| Compound | Space group | System | Theory | Sommerfeld constant [mJ/(mol K²)] |
|---|---|---|---|---|
| YNi₂GeP | I4mm | - | PBEsol+DMFT | 5.595 |
| BaPd₂Sb₂(100) surface | P4/nmm | slab thickness = 4.7 Å | PBEsol+DMFT | 6.035 |